Calculated properties

## MgAu₈Al₂ intermetallic [P1̄, No. 2]
r2SCAN results
N(EF): 0.21 per eV per atom

## BaCa₂Mg intermetallic [Fm3̄m, No. 225]
HSE06 results
incompressibility: 16 GPa

## bismuth neptunium oxide Bi₆NpO₁₂ [R3̄, No. 148]
r²SCAN+U results
calculated direct band gap: 2.39 eV
calculated band gap with SOC: 2.05 eV

## cesium lithium arsenide Cs₃Li₃As₂ [R3̄m, No. 166]
rMGGAC results
direction-averaged hole mass mh (harmonic mean): 2.041 mₑ

## KCuZnTiSe3S [Ama2]
r2SCAN results
ρ_calc: 3.89 g/cc
energy above the convex hull of competing phases: 42 meV/atom
cohesive energy Ec: 3.76 eV per atom

## Ca5Ge2As2 [Cmce]
r²SCAN+rVV10 results
magnetization M: 0.0 Bohr magnetons per atom

## V₅Fe intermetallic [Cmmm, No. 65]
HSE06 results
E_form: 0.1 eV per atom

## Cu2MgSiSeS3 [Cm], N on Se's site
r²SCAN with HSE06 band edges results
remark: further charges may be stable
(0/-1) level relative to the valence band maximum: 0.61 eV
(0/-1) level's depth below the conduction band minimum: 2.07 eV

## potassium calcium copper bromide K₂CaCu₂Br₆ [C2/m, No. 12]
r2SCAN results
r2SCAN gap without SOC: 2.48 eV

## FePd₃Zn₂ intermetallic [P4/mmm, No. 123]
r2SCAN results
mean net atomic charge of Fe from Bader analysis: 0.65 e
mean net atomic charge of Pd from Bader analysis: -0.52 e
mean net atomic charge of Zn from Bader analysis: 0.45 e

## francium iron vanadium fluoride FrFeVF₆ [Imma, No. 74]
r²SCAN+U results
average on-site plus induced spin moment μs per Fe: 4 Bohr magnetons
average on-site plus induced spin moment μs per V: 2 Bohr magnetons

## magnesium iridium silicide Mg₂Ir₂Si [Immm, No. 71]
r2SCAN results
bare Drude plasma energy: 5.71 eV
lowest bare plasma energy over all polarisations: 4.59 eV
lowest plasmon energy: 19.12 eV
−Re(ε)/Im(ε) at a wavelength of 633 nm: 0.25
opaque-surface solar absorptance α_sol: 44 %
luminous transmittance of a 10 nm thick film: 42 %